According to PBEsol, marcasite-type FeSe<sub>2</sub> (Pnnm) (ε_[001] = +1%, uniaxial) has a calculated electronic band gap of 0.36 eV. Experimentally, unstrained FeSe2 (orthorhombic, Pnnm) has a band gap of 1.0 eV.
At the r2SCAN level, InNaO<sub>4</sub>Sn (Pnma) shows a ρ of 6.12 g/cm^3, an E<sub>compound</sub> − E<sub>competing</sub> phases of 31 meV atom⁻¹ and an energy of cohesion of 4.45 eV per atom.
According to PBE, FeSi-type CoSi has a minimum optical phonon frequency ω<sub>min</sub> at the Γ point (imaginary modes negative) of 187.5 1/cm.
According to PET-OMAD-S (machine-learned potential), Ag<sub>3</sub>Ta (Pm-3m) has a volume per atom of 17.0 Å³/atom.
At the r²SCANh level, Ba<sub>2</sub>La<sub>2</sub>MgO<sub>12</sub>Ti<sub>3</sub> (R-3m) shows a volume per atom of 12.3 Å³/atom.
At the the RPA on formation and cohesion (on PBEsol's orbitals) level, Sr2AuAs (P21/m) (remark: from grey As) shows a formation energy in the random phase approximation of -1.06 eV per atom.
According to HSE06, AlAsSeZn (R3m) has a volume per atom of 23.0 Å³/atom.
At the r²SCAN+rVV10 level, Mn<sub>4</sub>SSe<sub>3</sub> (P-6m2) shows a maximum local moment m<sub>max</sub> of 4.28 Bohr magnetons, a magnetization of 0.00 T and a lowest energy among non-FM spin configurations, referenced to FM of -202 meV per magnetic atom.
According to r²SCAN+rVV10, As<sub>7</sub>CsK<sub>2</sub>P<sub>4</sub> (P2<sub>1</sub>/c) has a ρ of 3.45 g/cm^3, an E<sub>compound</sub> − E<sub>competing</sub> phases of 26 meV atom⁻¹ and an energy of cohesion of 3.06 eV per atom.
According to HSE06, Cl<sub>3</sub>CsHg (Pmm2) has a calculated smallest direct gap of 3.90 eV.
According to r²SCANh, LiSr2MnH6 (Fm-3m) has a calculated smallest direct gap of 2.88 eV and a ρ of 3.88 g/cm^3.
According to HSE06, CaN<sub>2</sub>Th (R-3m) has a calculated electronic band gap of 2.24 eV.
According to r2SCAN, AlNiTa (Pnma) has a ρ of 10.43 g/cm^3, an E<sub>compound</sub> − E<sub>competing</sub> phases of 138 meV atom⁻¹, an energy of cohesion of 5.74 eV per atom and a DOS at the Fermi level of 0.27 per eV per atom.
According to SevenNet-l3i5+D3(BJ) (machine-learned potential), SSe<sub>3</sub>W<sub>2</sub> (P3m1) (ε_[1-100] = -1%, uniaxial) has a strain energy of 0.790 meV atom⁻¹ and a σ (uniaxial, tension positive) of -1.292 GPa.
At the PBEsol level, NbW<sub>4</sub> (R-3m) shows a volume per atom of 16.0 Å³/atom.
According to PBE, Ag<sub>2</sub>Lu (I4/mmm) has a minimum optical phonon frequency ω<sub>min</sub> at the Γ point (imaginary modes negative) of 108.4 1/cm.